According to r²SCAN, hexagonal Ba5Ga2Al3Sn (No. 187) has an interband ε2 (3 eV) of 16 and an interband ε2 (5 eV) of 4.5.

At the r2SCAN+rVV10 level, CaC12 (P6/mmm) shows an interband ε2 (0.5 eV) of 21, an interband ε2 (0.75 eV) of 6.6, an interband ε2 (1 eV) of 2.3, an interband ε2 (1.25 eV) of 0.97, an interband ε2 (1.5 eV) of 0.53 and an interband ε2 (2 eV) of 0.30.

According to r²SCAN, Ti5Au2Si2 (Cmce) has an interband ε2 (0.5 eV) of 89, an interband ε2 (0.75 eV) of 51, an interband ε2 (1 eV) of 42, an interband ε2 (1.25 eV) of 34, an interband ε2 (1.5 eV) of 28 and an interband ε2 (2 eV) of 17.

According to r²SCAN, MnPt6Al (P4/mmm) has an interband ε2 (3 eV) of 17 and an interband ε2 (5 eV) of 5.4.

At the r²SCAN level, tetragonal Sr2CuZn4Ge3 (No. 115) shows an interband ε2 (0.5 eV) of 29, an interband ε2 (0.75 eV) of 18, an interband ε2 (1 eV) of 21, an interband ε2 (1.25 eV) of 16, an interband ε2 (1.5 eV) of 14 and an interband ε2 (2 eV) of 19.

At the r²SCAN level, orthorhombic LiNdGe2 (No. 62) shows an interband ε2 (3 eV) of 17 and an interband ε2 (5 eV) of 10.

According to r²SCAN, tetragonal La2Rh4PdAs3 (No. 115) has an interband ε2 (0.5 eV) of 51, an interband ε2 (0.75 eV) of 36, an interband ε2 (1 eV) of 34, an interband ε2 (1.25 eV) of 26, an interband ε2 (1.5 eV) of 22 and an interband ε2 (2 eV) of 17.

According to r²SCAN, orthorhombic RuPtGaAl (No. 47) has an interband ε2 (3 eV) of 14 and an interband ε2 (5 eV) of 8.2.

At the r²SCAN level, tetragonal LiZrP (No. 139) shows an interband ε2 (3 eV) of 9.4 and an interband ε2 (5 eV) of 8.3.

At the r²SCAN level, cubic CuPd2S4 (No. 227) shows an interband ε2 (0.5 eV) of 28, an interband ε2 (0.75 eV) of 8.8, an interband ε2 (1 eV) of 9.6, an interband ε2 (1.25 eV) of 14, an interband ε2 (1.5 eV) of 21 and an interband ε2 (2 eV) of 26.

At the r²SCAN level, trigonal Zn2Al (No. 164) shows an interband ε2 (0.5 eV) of 90, an interband ε2 (0.75 eV) of 173, an interband ε2 (1 eV) of 76, an interband ε2 (1.25 eV) of 41, an interband ε2 (1.5 eV) of 27 and an interband ε2 (2 eV) of 22.

At the r²SCAN level, cubic La6Mg2CO (No. 225) shows an interband ε2 (3 eV) of 6.9 and an interband ε2 (5 eV) of 3.2.

According to r²SCAN, orthorhombic Sr3Au4Si4 (No. 71) has an interband ε2 (3 eV) of 7.1 and an interband ε2 (5 eV) of 7.1.

According to r²SCAN, monoclinic La4Ni2Sn5 (No. 12) has an interband ε2 (3 eV) of 14 and an interband ε2 (5 eV) of 7.9.

At the r²SCAN level, AuZn5Ga2 (Cm) shows an interband ε2 (3 eV) of 14 and an interband ε2 (5 eV) of 3.3.

According to r2SCAN+rVV10, rhombohedral bismuth has an interband ε2 (0.5 eV) of 86, an interband ε2 (0.75 eV) of 71, an interband ε2 (1 eV) of 67, an interband ε2 (1.25 eV) of 67, an interband ε2 (1.5 eV) of 61 and an interband ε2 (2 eV) of 46.

According to r2SCAN+rVV10, orthorhombic Sn3SbAs2 (No. 42) has an interband ε2 (3 eV) of 18 and an interband ε2 (5 eV) of 7.1.

According to r²SCAN, TaPt5Zn4 (P4/mmm) has an interband ε2 (3 eV) of 11 and an interband ε2 (5 eV) of 7.8.

According to r²SCAN, tetragonal Sr2MgZn4Sn3 (No. 115) has an interband ε2 (3 eV) of 21 and an interband ε2 (5 eV) of 4.8.

According to r²SCAN, tetragonal Hf2TiAu (No. 123) has an interband ε2 (3 eV) of 12 and an interband ε2 (5 eV) of 7.4.

At the r2SCAN+rVV10 level, V2CTe2 (P-3m1) shows an interband ε2 (3 eV) of 19 and an interband ε2 (5 eV) of 7.7.

At the r2SCAN+rVV10 level, Ag3PdBr6Cl2 (C2/m) shows an interband ε2 (3 eV) of 2.5 and an interband ε2 (5 eV) of 2.5.

At the r²SCAN level, PdTeSe (Pmn21) shows an interband ε2 (3 eV) of 8.7 and an interband ε2 (5 eV) of 6.1.

At the r²SCAN level, orthorhombic Mg2Cu4Al3 (No. 64) shows an interband ε2 (0.5 eV) of 108, an interband ε2 (0.75 eV) of 68, an interband ε2 (1 eV) of 38, an interband ε2 (1.25 eV) of 26, an interband ε2 (1.5 eV) of 22 and an interband ε2 (2 eV) of 13.

According to r²SCAN, orthorhombic Sc4Al3Sn (No. 25) has an interband ε2 (3 eV) of 8.8 and an interband ε2 (5 eV) of 12.

At the r²SCAN level, Ca3Cu7Ag2 (R-3m) shows an interband ε2 (3 eV) of 6.2 and an interband ε2 (5 eV) of 4.6.

According to r²SCAN, orthorhombic BaMgPd2In4 (No. 38) has an interband ε2 (3 eV) of 11 and an interband ε2 (5 eV) of 4.5.

At the r²SCAN level, Mg8Ir2Pd (Immm) shows an interband ε2 (3 eV) of 13 and an interband ε2 (5 eV) of 3.1.

At the r²SCAN level, tetragonal HfPt6Sn (No. 123) shows an interband ε2 (3 eV) of 21 and an interband ε2 (5 eV) of 10.

According to r²SCAN, orthorhombic CaPd3Bi (No. 74) has an interband ε2 (0.5 eV) of 45, an interband ε2 (0.75 eV) of 31, an interband ε2 (1 eV) of 34, an interband ε2 (1.25 eV) of 32, an interband ε2 (1.5 eV) of 27 and an interband ε2 (2 eV) of 16.

According to r²SCAN, monoclinic Sr2Pd6ZnSi (No. 12) has an interband ε2 (3 eV) of 11 and an interband ε2 (5 eV) of 4.1.

According to r2SCAN+rVV10, tetragonal La5GeTe4 (No. 87) has an interband ε2 (0.5 eV) of 7.4, an interband ε2 (0.75 eV) of 2.3, an interband ε2 (1 eV) of 1.5, an interband ε2 (1.25 eV) of 1.3, an interband ε2 (1.5 eV) of 3.8 and an interband ε2 (2 eV) of 5.6.